{"compound": "SnPtO4 (tin platinum oxide)", "space_group": "P2/m", "method": "r2SCAN", "remark": "doubtful", "cell volume (Z = 1) [Å³]": 68.67}
{"compound": "TmIn3", "space_group": "Pm-3m", "method": "r²SCAN+D4", "volume of the conventional unit cell (Z = 1) [Å³]": 94.64, "volume per atom [Å³]": 23.66}
{"compound": "rutile SnO2", "space_group": "P42/mnm", "method": "r2SCAN", "volume of the unit cell [Å³]": 72.51, "number of formula units Z": 2}
{"compound": "RuSe2 (ruthenium selenide)", "space_group": "Pnnm", "method": "r²SCAN+rVV10", "volume of the unit cell (Z = 2) [Å³]": 109.3}
{"compound": "Ba2Sr3Ca", "space_group": "Amm2", "method": "HSE06", "volume of the unit cell [Å³]": 702.6, "number of formula units Z": 2}
{"compound": "Y2Zn5Si", "space_group": "Cmcm", "method": "r2SCAN", "cell volume V (Z = 4) [Å³]": 577.6, "volume per atom [Å³]": 18.05}
{"compound": "Pd-In compound Pd4In3", "space_group": "R-3", "method": "r2SCAN", "unit cell volume (hexagonal axes) [Å³]": 719.9, "number of atoms in the cell": 42}
{"compound": "CHfN3Ti3", "space_group": "I4mm", "method": "PBEsol", "unit cell volume (16 atoms) [Å³]": 160.8, "volume per atom [Å³]": 10.05}
{"compound": "Mn2SSe", "space_group": "P3m1", "method": "BLYP", "remark": "not the ground state", "cell volume [Å³]": 102.4, "number of formula units Z": 1}
{"compound": "Fe4GeSi3", "space_group": "Im-3m", "method": "PET-OMat-S (machine-learned potential)", "volume of the conventional unit cell (16 atoms) [Å³]": 173.6, "volume per atom [Å³]": 10.85}
{"compound": "LaCuO3", "space_group": "R-3c", "method": "r2SCAN", "unit cell volume (hexagonal axes) [Å³]": 344.3, "number of atoms in the cell": 30}
{"compound": "SnSSe", "space_group": "Pmn21", "method": "r²SCAN+D3(BJ)", "unit cell volume (12 atoms) [Å³]": 296.5}
{"compound": "Ba4Sr2Ta2O11 (barium strontium tantalum oxide)", "space_group": "Cm", "method": "HSE06", "unit cell volume [Å³]": 654.4, "number of formula units Z": 2, "volume per atom [Å³]": 17.22}
{"compound": "LaLuAg2O2 (lanthanum lutetium silver oxide)", "space_group": "Imma", "method": "PBEsol", "conventional cell volume [Å³]": 451.2, "number of atoms in the cell": 24}
{"compound": "AsFSr", "space_group": "Cmcm", "method": "r2SCAN", "unit cell volume (12 atoms) [Å³]": 249.6}
{"compound": "delafossite CuInO2", "method": "r2SCAN", "unit cell volume (hexagonal axes, Z = 3) [Å³]": 164.0}